Calculated properties

- orthorhombic KCu2VS4 (Ama2, No. 40), temperature: 300 K: DFT (r2SCAN) κ_L 0.44 W/(m·K), monoisotopic lattice thermal conductivity 0.44 W/(m·K), lattice thermal conductivity including grain-boundary scattering (100 nm grains) 0.41 W/(m·K), lattice thermal diffusivity 0.26 mm²/s, heat capacity at constant volume (C_v) 1.67 MJ/(m³ K), heat-capacity-weighted mean anharmonic linewidth relative to frequency (%) 7.5
- rhombohedral InB3N3As (R3m, No. 160): PET-OMAD-S (machine-learned potential) (remark: doubtful: the cell is unstable against strain in DFT) elastic tensor component C11 18.27 GPa, elastic tensor component C12 367.3 GPa, elastic tensor component C13 96.51 GPa, elastic tensor component C33 457.2 GPa, elastic tensor component C44 51.40 GPa
- orthorhombic BiMg2O2(PO4) (Cmcm, No. 63): hybrid DFT (HSE06) electronic dielectric constant 3.20, index of refraction (n) 1.79, Δn 0.129, reflectance in the transparent region below the gap 0.080, α_el 12.4 Å³ per formula unit
- tetragonal LaCuOSe (lanthanum copper oxyselenide) (P4/nmm, No. 129), terbium-for-lanthanum substitution (Tb_{La}), at the defect's most favorable μ limit: r2SCAN with HSE06 band edges defect formation energy at mid-gap 0.16 eV
- cubic Ca2BiO4 (Fd-3m, No. 227): r2SCAN shifted to the HSE06 gap direct-transition absorption coefficient α(589 nm) 0.62 per μm, limiting efficiency of a 0.5-micrometre-thick solar cell based on the direct absorption spectrum 19.7 %
- monoclinic LaY3Co2 (C2/m, No. 12): DFT (r2SCAN) d ln M/d ln V 1.71, B 39.9 GPa
- trigonal Li2CeBr6 (P-31c, No. 163): r2SCAN+rVV10 atomic volume 28.2 Å^3/atom
- IrPtSn4 (P4/mmm): DFT (PBEsol) atomic volume 21.7 Å^3/atom
- BaYS2F (P4/mmm), holes: HSE06 + spin-orbit coupling thermopower at room temperature for a doping level of 1e+18 cm⁻³ 460 uV/K, thermopower at room temperature for a doping level of 1e+19 cm⁻³ 267 uV/K, thermopower at room temperature for a doping level of 1e+20 cm⁻³ 106 uV/K, thermopower at room temperature for a doping level of 1e+21 cm⁻³ 45 uV/K
- tetragonal Zr4AuAs (P4/mcc, No. 124): DFT (r2SCAN) volume-normalised absorption cross-section of a small spherical particle in water over 400–700 nm 17 μm²/μm³, volume-normalised absorption cross-section of a small spherical particle in water over 700–1350 nm 4.7 μm²/μm³
- orthorhombic Ba3FeO5 (Pnma, No. 62): r2SCAN+U convex hull distance ΔE_hull 22 meV atom⁻¹, crystal density 5.76 g/cm³
- hexagonal Zr5CuSb3 (P6_3/mcm, No. 193): DFT (r2SCAN) N_4d(E_F) of Zr in states/(eV·Zr atom) 0.71, N_3d(E_F) of Cu in states/(eV·Cu atom) 0.14, N_5s(E_F) of Sb in states/(eV·Sb atom) 0.007, N_5p(E_F) of Sb in states/(eV·Sb atom) 0.067
- HfSiO4 (I41/amd), F on O's site next to interstitial H: hybrid DFT (HSE06) (remark: some electrons of F_O–H_i(-4) may be the host's own; shallow levels aren't counted) lower limit of the stable charge-state range -4 e
- triclinic C4H10N4O2 (P-1, No. 2), at 4 GPa: DFT-LDA (remark: doubtful) m_e* 1.93 m_e
- rhombohedral Ge3C (R-3m, No. 166), (11-20) surface plane, 9.1 Å thick film: hybrid DFT (HSE06) calculated E_g 0.00 eV
- tetragonal ordered Hf0.5Zr0.5VAs (I4mm, No. 107): DFT (r2SCAN) unscreened plasma energy of the conduction electrons 3.47 eV, lowest principal unscreened plasma frequency 3.07 eV, position of the lowest plasmon resonance 19.66 eV, solar absorptivity of the opaque material 44 %, daylight transmittance of a 10 nm film 19 %, hyperbolic spectral bandwidth Δ(ħω) 0.00 eV
- amorphous Si–C–O–H (28 at.% Si, 57 at.% C, 10 at.% O and 5 at.% H, 2.458 g/cm3): r2SCAN+rVV10 (remark: a learned potential made the glass) scalar pressure P -0.4 GPa
- hexagonal Nd3NiGaS7 (P6_3, No. 173): DFT (r2SCAN) specific heat capacity at constant volume c_V (T = 298 K) 0.350 J g⁻¹ K⁻¹
- rhombohedral LaRhPd2Al4 (R-3m, No. 166): DFT (r2SCAN) imaginary part of the dielectric constant due to interband transitions at 0.5 eV 59, imaginary part of the dielectric constant due to interband transitions at 0.75 eV 56, imaginary part of the dielectric constant due to interband transitions at 1 eV 28, imaginary part of the dielectric constant due to interband transitions at 1.25 eV 23, imaginary part of the dielectric constant due to interband transitions at 1.5 eV 18, imaginary part of the dielectric constant due to interband transitions at 2 eV 12
- CuZnS2 (P3m1): DFT (r2SCAN) reflectance difference between polarizations at 633 nm 13 points, mean imaginary relative permittivity ε″ due to interband transitions in the 800–2500 nm range 11.6, ⟨σ_abs⟩/V over the 700–1350 nm band for a small sphere in H₂O 35.3 μm² per μm³, ⟨σ_abs⟩/V over the 400–700 nm band for a small sphere in H₂O 8.2 μm² per μm³
- tetragonal LaAg2Si2 (I4/mmm, No. 139), (101) surface plane, terminated by Ag over Si: DFT (r2SCAN) E_vac − E_F 4.57 eV
- monoclinic Nb2Ta (C2/m, No. 12), [100] axis strained uniaxially by +0.5%: DFT (r2SCAN) maximum distance from Ta to its first-shell neighbors 2.879 Å
- Li2TlSbBr6 (R-3): r2SCAN+rVV10 shifted to the HSE06 gap refractive index in the long-wavelength limit 2.11, electronic dielectric constant 4.46, index of refraction at 589 nm 2.26, zero-frequency electronic birefringence Δn(0) 0.023, optical anisotropy Δn (589 nm) 0.029, V_d 9.2
- tetragonal CaMnTi2O6 (P4_2mc, No. 105): r2SCAN+U and HSE06 maximum squared thickness-shear coupling factor 6.6 %, largest effective transverse piezoelectric coefficient of a clamped film 2.00 C/m², highest piezoelectric harvester figure of merit 8.7 GPa